Simulation summary

Y₂₇BN₂₆ in Fm3̄m was studied in r2SCANh (remark: the magnetic order is undecided), where its magnetic moment equals 2.38 μB per formula unit.

Cs₉In₅As₈ in Ccce was studied in r2SCAN+rVV10, where its net magnetic moment equals 0.00 μB per formula unit.

Sr₃CoFeO₇ in I4mm was studied in r2SCAN+U (remark: the magnetic order is undecided), where its net magnetic moment equals 7.00 μB per formula unit.

Cu₂ZnSiO₄ in P3̄m1 was studied in DFT (PBEsol), where its magnetic moment per formula unit equals 0.24 μB.

CsTlF₂ in R3̄m was studied in r2SCAN meta-GGA, where its net magnetic moment equals 0.00 μB per formula unit.

Within DFT (PBE), NbFeCoSi in F4̄3m (remark: another spin order may be lower) is found to have a net magnetic moment of 1.97 μB per formula unit.

Within r2SCAN meta-GGA, YbRuB4 in Pbam is found to have a net magnetic moment of 0.00 μB per formula unit.

Within DFT (PBEsol), La4CuPtO8 in Cmmm is found to have a net moment of 0.29 μB/formula unit.